At the GGA-PBEsol level, PbZrCa2O6 in R3 shows a conventional cell volume (hexagonal axes) of 406.5 Å³ and a number of formula units Z of 3.
According to GGA-PBE, Ba2MgGe2 in P4/mbm has a cell volume of 314.0 Å³, a number of formula units Z of 2 and a volume per atom of 31.40 Å³.
At the MACE-MPA-0 (machine-learned potential) level, PdMn3 in P-4m2 (remark: doubtful) shows a unit-cell volume (Z = 1) of 54.68 Å³.
At the LDA level, Sn2In2Au5 in P-3m1 (remark: doubtful: it relaxed to a cell whose proportions differ from the given one's by over 8%) shows a unit cell volume of 184.1 Å³ and a number of atoms in the cell of 9.